{"compound": "hexagonal NbMoSi", "space_group": "P-62m", "method": "r2SCAN", "d_NN(Mo–Si) [Å]": 2.45, "d_NN(Nb–Si) [Å]": 2.69}
{"compound": "orthorhombic MnN", "space_group": "Pmmn", "method": "r2SCAN", "d_NN(Mn–N) [Å]": 1.85}
{"compound": "tetragonal Y2Rh5InAl2", "space_group": "P4/mbm", "method": "r2SCAN", "d_NN(Rh–Al) [Å]": 2.44, "d_NN(Rh–In) [Å]": 2.80, "d_NN(Y–Al) [Å]": 2.84}
{"compound": "orthorhombic Ca3Ag4Bi4", "space_group": "Immm", "method": "r²SCAN+rVV10", "d_NN(Ag–Bi) [Å]": 2.84, "d_NN(Ca–Bi) [Å]": 3.27, "d_NN(Ca–Ag) [Å]": 3.41}